HSE06 predicts that VIr7 in Fm-3m has a volume of the unit cell (Z = 4) of 441.7 Å³.

r2SCAN gives LaSb5O12 in R-3m, no. 166 a volume of the unit cell (hexagonal axes) of 765.2 Å³ and a number of formula units Z of 3.

r2SCAN+rVV10 predicts that Hg2SnF4 in I4/m has a volume of the unit cell of 254.2 Å³, a number of formula units Z of 2 and a volume per atom of 18.16 Å³.

PET-OMat-S (machine-learned potential) gives SrZn2GaSi in I4mm, no. 107 a volume of the unit cell (10 atoms) of 200.1 Å³.

r2SCAN+rVV10 gives ThTa2O7 in Imma, no. 74 a volume of the unit cell (Z = 4) of 576.0 Å³.

PBEsol predicts that B1 neptunium monosulfide has a volume of the unit cell of 158.9 Å³ and a number of formula units Z of 4.

r2SCAN+rVV10 predicts that CuTaO2I2 in Cmcm, no. 63 has a volume of the unit cell (Z = 4) of 505.7 Å³ and a volume per atom of 21.07 Å³.

MACE-MPA-0+D3(BJ) (machine-learned potential) predicts that MgSiPAs in I212121, no. 24 has a volume of the unit cell of 347.7 Å³ and a number of atoms in the cell of 16.

HSE03+SOC gives NaLu2NbO6 in R3 a volume of the unit cell (hexagonal axes) of 397.6 Å³ and a number of formula units Z of 3.

PET-OMat-S (machine-learned potential) gives CoAg6 in R-3m, no. 166 a volume of the unit cell (hexagonal axes, 21 atoms) of 358.3 Å³.

PBEsol predicts that ScCu2Al3 in P6/mmm, no. 191 has a volume of the unit cell of 92.86 Å³ and a number of formula units Z of 1.

r2SCAN gives KNbSe2 in P63/mmc a volume of the unit cell (8 atoms) of 183.5 Å³.

r2SCAN predicts that Sc4RhPd2 in Cmmm, no. 65 has a volume of the unit cell of 271.9 Å³ and a number of atoms in the cell of 14.

WC predicts that L10 PtFe (remark: not the ground state) has a volume of the unit cell (Z = 1) of 27.00 Å³.

r2SCAN predicts that MgZrO3 in P4mm has a volume of the unit cell of 70.67 Å³ and a number of formula units Z of 1.

r2SCAN gives ZrAg in Cmcm a volume of the unit cell (Z = 4) of 159.3 Å³.